We ran r2SCAN shifted to the HSE06 gap on Y2Ru2O7 [Fd-3m] and found that its direct optical absorption coefficient α at λ = 589 nm is 10 per μm and its ideal solar cell efficiency for a 0.5 μm thick absorber with direct absorption only is 21.3 %.